Calculated properties

orthorhombic BaCaZnAs2 (Cmc21, No. 36) / r2SCAN+rVV10 and r2SCAN / maximum squared thickness-shear coupling factor 12.9 % / thin-film piezo coefficient e31f (max.) 1.15 C m⁻² / maximum piezoelectric energy-harvesting figure of merit (FOM) 7.6 GPa
tetragonal SrCuPS4 (I-4, No. 82) / r2SCAN+rVV10 and r2SCAN / maximum squared thickness-shear coupling factor 16.6 % / thin-film piezo coefficient e31f (max.) 0.88 C m⁻² / maximum piezoelectric energy-harvesting figure of merit (FOM) 8.8 GPa
gaudefroyite (Ca4Mn3O3(BO3)3(CO3)) / r2SCAN+U and HSE06 / maximum squared thickness-shear coupling factor 0.1 % / thin-film piezo coefficient e31f (max.) 0.14 C m⁻² / maximum piezoelectric energy-harvesting figure of merit (FOM) 0.21 GPa
monoclinic Sr4LaO(BO3)3 (Cm, No. 8) / r2SCAN / maximum squared thickness-shear coupling factor 4.8 % / thin-film piezo coefficient e31f (max.) 0.55 C m⁻² / maximum piezoelectric energy-harvesting figure of merit (FOM) 3.2 GPa
HgBeSe2 (Pna21) / r2SCAN / maximum squared thickness-shear coupling factor 0.8 % / thin-film piezo coefficient e31f (max.) 0.23 C m⁻² / maximum piezoelectric energy-harvesting figure of merit (FOM) 0.42 GPa
triclinic V9S8 (P1, No. 1) / r2SCAN+U and HSE06 / maximum squared thickness-shear coupling factor 9.6 % / thin-film piezo coefficient e31f (max.) 1.28 C m⁻² / maximum piezoelectric energy-harvesting figure of merit (FOM) 7.3 GPa
orthorhombic ordered Sr2.5Ca0.5AlO4F (Fmm2, No. 42) / r2SCAN / maximum squared thickness-shear coupling factor 0.8 % / thin-film piezo coefficient e31f (max.) 0.37 C m⁻² / maximum piezoelectric energy-harvesting figure of merit (FOM) 0.97 GPa
rhombohedral ordered Mg0.5Cd0.5Te0.5Se0.5 (R3m, No. 160) / r2SCAN+rVV10 and r2SCAN / maximum squared thickness-shear coupling factor 1.9 % / thin-film piezo coefficient e31f (max.) 0.20 C m⁻² / maximum piezoelectric energy-harvesting figure of merit (FOM) 0.52 GPa
tetragonal ordered Mg0.5Hg0.25Zn0.25S (I-42m, No. 121) / r2SCAN / maximum squared thickness-shear coupling factor 3.7 % / thin-film piezo coefficient e31f (max.) 0.34 C m⁻² / maximum piezoelectric energy-harvesting figure of merit (FOM) 1.4 GPa
YBi3V4O16 (C222) / r2SCAN / maximum squared thickness-shear coupling factor 0.2 % / thin-film piezo coefficient e31f (max.) 0.21 C m⁻² / maximum piezoelectric energy-harvesting figure of merit (FOM) 0.15 GPa
hexagonal ordered W0.75Mo0.25S2 (P-6m2, No. 187) / r2SCAN+rVV10 and r2SCAN / maximum squared thickness-shear coupling factor 0.0 % / thin-film piezo coefficient e31f (max.) 0.05 C m⁻² / maximum piezoelectric energy-harvesting figure of merit (FOM) 0 GPa
rhombohedral Cu3NbSe3S (R3m, No. 160) / r2SCAN / maximum squared thickness-shear coupling factor 1.1 % / thin-film piezo coefficient e31f (max.) 0.15 C m⁻² / maximum piezoelectric energy-harvesting figure of merit (FOM) 0.34 GPa
tetragonal GaGeMoO6 (P42nm, No. 102) / r2SCAN+U and HSE06 / maximum squared thickness-shear coupling factor 0.2 % / thin-film piezo coefficient e31f (max.) 0.30 C m⁻² / maximum piezoelectric energy-harvesting figure of merit (FOM) 0.39 GPa
monoclinic Cr4OF11 (P2, No. 3) / r2SCAN+U and HSE06 / maximum squared thickness-shear coupling factor 0.1 % / thin-film piezo coefficient e31f (max.) 0.05 C m⁻² / maximum piezoelectric energy-harvesting figure of merit (FOM) 0.04 GPa
ekanite (Ca2ThSi8O20) / r2SCAN / maximum squared thickness-shear coupling factor 0.1 % / thin-film piezo coefficient e31f (max.) 0.11 C m⁻² / maximum piezoelectric energy-harvesting figure of merit (FOM) 0.18 GPa
monoclinic SrB2Se4 (Cc, No. 9) / r2SCAN / maximum squared thickness-shear coupling factor 11.0 % / thin-film piezo coefficient e31f (max.) 0.48 C m⁻² / maximum piezoelectric energy-harvesting figure of merit (FOM) 2.3 GPa
tetragonal CdBeS2 (I-42d, No. 122) / r2SCAN / maximum squared thickness-shear coupling factor 0.8 % / thin-film piezo coefficient e31f (max.) 0.18 C m⁻² / maximum piezoelectric energy-harvesting figure of merit (FOM) 0.4 GPa